Calculated properties

Crystal	Space group	System	Method	Remark	Result
Ag1 Al1 Cs1 F6	C2, #5	-	DFT-PBEsol	-	lowest zone-center optical phonon frequency (negative if imaginary) 25.87 1/cm
Fe1 La3 O7	Cmcm, #63	(001)-oriented surface, terminated by a half-occupied layer of LaFe, with 2 O beneath, from the bulk band edges	DFT-r2SCAN	-	surface ionisation energy 5.7 eV
Hf1 Pd1 Zn1 Zr1	P4mm, #99	-	DFT-HSE06	doubtful: it includes the strain energy of another functional's geometry	enthalpy of formation -0.4 eV per atom
Ta5W3	P4/mmm	-	DFT-r2SCAN	-	median-to-maximum ratio of the plasma frequencies along the three principal axes 1; integrated solar absorptance A_sol of an optically flat surface 37 %; luminous transmittance in daylight (10 nm film) 22 %; negative of the ratio of the real to the imaginary part of the permittivity at 633 nm 0.00; reflectivity R(λ = 633 nm) 52 %; reflectance contrast between polarisations at 633 nm 2 points
Nb3Sn (100)/CaGeN2 (001)	-	-	r²SCAN+rVV10	-	shortest nearest-neighbor distance across the interface 2.04 Å; interface dipole Δ 0.874 eV
As3 La2 Rh4 Sb1	P-4m2, #115	-	DFT-r2SCAN	-	density of states at the Fermi level with spin-orbit coupling 0.54 per eV per atom
Mg2 N4 W1 Zn1	I-42m, #121	-	DFT-r2SCAN	without LO-TO splitting	highest phonon wavenumber at q = 0 (without LO–TO splitting) 903 1/cm
Be2 Hf1	P6/mmm, #191	-	DFT-r2SCAN	-	mean Bader basin volume V_Bader of Hf 15.2 Å3; mean Bader basin volume V_Bader of Be 7.5 Å3